Computed values

We ran r2SCAN+rVV10 on Sn2SiO6 (P6322) and found that its crystallographic density Dx is 6.29 g/cm^3, its ΔE vs. competing phases is 252 meV/atom and its energy of cohesion is 5.27 eV/atom.

We ran r2SCAN meta-GGA on Tl2IrF6 (P-3m1) and found that its crystallographic density Dx is 8.07 g/cm^3, its ΔE vs. competing phases is -55 meV/atom and its energy of cohesion is 3.74 eV/atom.

We ran r2SCAN meta-GGA on CdInPS (R3m) and found that its crystallographic density Dx is 4.71 g/cm^3, its ΔE vs. competing phases is 12 meV/atom and its energy of cohesion is 3.03 eV/atom.

When Ag2W2O7 (Fd-3m) is calculated with r2SCAN meta-GGA, the crystallographic density Dx is 8.42 g/cm^3, the ΔE vs. competing phases is 153 meV/atom, the energy of cohesion is 5.37 eV/atom and the density of states at the Fermi energy is 0.11 per eV per atom.

When a-Si31.2Al3.9O58.4N6.5 is calculated with r2SCAN+rVV10 (remark: a learned potential made the glass), the dens. is 2.480 g/cm^3, the elastic modulus is 93.823 GPa, the average coordination number of the cations is 3.981, the mean nearest-neighbour bond distance is 1.650 Å and the formation energy E_f is -2.731 eV/atom.

When Na2BaGeTe4 (I-42m) is calculated with r2SCAN+rVV10, the crystallographic density Dx is 4.56 g/cm^3, the ΔE vs. competing phases is 28 meV/atom and the energy of cohesion is 3.31 eV/atom.

We ran r2SCAN meta-GGA on cadmium metasilicate (CdSiO3) (R-3) and found that its crystallographic density Dx is 6.014 g/cm^3, its nearest-neighbor distance averaged over all atoms is 1.868 Å, its a is 4.885 Å, its c-axis lattice parameter is 15.11 Å and its mean bond length between the Cd site and its 3 nearest neighbours is 2.185 Å. In experiments on CdSiO3 (phase not stated), the density is 4.928 g/cm³.

We ran r2SCAN meta-GGA on TiCu2As2 (P-3m1) and found that its crystallographic density Dx is 6.78 g/cm^3, its ΔE vs. competing phases is 13 meV/atom, its energy of cohesion is 4.05 eV/atom and its density of states at the Fermi energy is 0.21 per eV per atom.

We ran r2SCAN meta-GGA on CuGaSi2 (Cmmm) and found that its crystallographic density Dx is 4.66 g/cm^3, its ΔE vs. competing phases is 55 meV/atom, its energy of cohesion is 4.02 eV/atom and its density of states at the Fermi energy is 0.14 per eV per atom.

We ran r2SCAN meta-GGA on Ca2Co4Si2GeSb (Amm2) and found that its crystallographic density Dx is 5.817 g/cm^3, its nearest-neighbor distance averaged over all atoms is 2.436 Å, its a is 5.581 Å, its length of lattice vector b is 5.573 Å, its c-axis lattice parameter is 10.40 Å and its average bond length from Ge to its 4 closest atoms is 2.343 Å.

We ran r2SCAN meta-GGA on Ta4AlC3 (P63/mmc) and found that its crystallographic density Dx is 12.78 g/cm^3, its ΔE vs. competing phases is 4 meV/atom, its energy of cohesion is 7.94 eV/atom and its density of states at the Fermi energy is 0.35 per eV per atom. In the lab, Ta4AlC3 (P63/mmc) shows a density of 13.2 g/cm³ (β, 413 MAX phase).

We ran r2SCAN meta-GGA on In6AlPSb6 (Imm2) and found that its crystallographic density Dx is 5.350 g/cm^3, its nearest-neighbor distance averaged over all atoms is 2.722 Å, its a is 4.513 Å, its length of lattice vector b is 31.89 Å, its c-axis lattice parameter is 6.372 Å and its mean bond length between the In site and its 4 nearest neighbours is 2.801 Å.

When Fe4Ti2O9 (P1) is calculated with r2SCAN+U, the crystallographic density Dx is 4.90 g/cm^3 and the ΔE vs. competing phases is 7 meV/atom.

We ran r2SCAN meta-GGA on LiBeAs (P4/nmm) and found that its crystallographic density Dx is 3.48 g/cm^3, its ΔE vs. competing phases is -115 meV/atom and its energy of cohesion is 3.33 eV/atom. Experiment gives it a density of 3.41 g/cm³ (ZrSiS type, single crystal).

We ran GGA-PBEsol on Hf2CuGe4 (Cmcm) and found that its crystallographic density Dx is 10.24 g/cm^3, its ΔE vs. competing phases is -7 meV/atom and its density of states at the Fermi energy is 0.27 per eV per atom.

When a-Si24.8Ba12.8O62.4 is calculated with r2SCAN+rVV10 (remark: a learned potential made the glass), the dens. is 3.670 g/cm^3, the elastic modulus is 56.138 GPa, the average coordination number of the cations is 5.220, the mean nearest-neighbour bond distance is 2.206 Å and the formation energy E_f is -3.136 eV/atom.